L10 HgPt
functional: revPBE
unit cell volume: 36.82 Å³
number of atoms in the cell: 2

Cu2GaAlO4 [P-3m1]
functional: LDA+U
unit cell volume: 82.12 Å³
number of atoms in the cell: 8